Computed values

| Crystal | Space group | Functional | Remark | Mixing energy relative to In₄NP₃ and Al₄NP₃ in the Cm structure [meV/atom] |
|---|---|---|---|---|
| monoclinic Al₃InNP₃ | Cm | HSE06 hybrid DFT | doubtful: it includes the strain energy of another functional's geometry | -35.91 |